First-principles data

crystal	symmetry	theory	result
Cs2ZrBr4F2	C2/m	r2SCAN+rVV10	electric field gradient V_zz at Cs 5.21 ×10²¹ V/m²; (V_xx − V_yy)/V_zz at the Cs site 0.52; absolute value of eQV_zz/h at the cesium nucleus 0.432 MHz; highest zero-field quadrupole resonance frequency of the Cs nuclei 0.090 MHz; electric field gradient V_zz at Zr -20.1 ×10²¹ V/m²; (V_xx − V_yy)/V_zz at the Zr site 0.01
Zr6Sb2As	Amm2	r²SCAN	electric field gradient V_zz at Sb 2.43 ×10²¹ V/m²; (V_xx − V_yy)/V_zz at the Sb site 0.24; absolute value of eQV_zz/h at the antimony nucleus 32.0 MHz; highest zero-field quadrupole resonance frequency of the Sb nuclei 9.49 MHz; electric field gradient V_zz at As -6.23 ×10²¹ V/m²; (V_xx − V_yy)/V_zz at the As site 0.01
Sr-Pt-Al compound SrPt5Al2	Immm	r²SCAN	electric field gradient V_zz at Sr 2.83 ×10²¹ V/m²; (V_xx − V_yy)/V_zz at the Sr site 0.42; absolute value of eQV_zz/h at the strontium nucleus 20.9 MHz; highest zero-field quadrupole resonance frequency of the Sr nuclei 3.43 MHz; electric field gradient V_zz at Al -1.99 ×10²¹ V/m²; (V_xx − V_yy)/V_zz at the Al site 0.92
manganese tungsten oxide (Mn3WO6)	R3	r2SCAN+U	electric field gradient V_zz at W 6.37 ×10²¹ V/m²; (V_xx − V_yy)/V_zz at the W site 0.00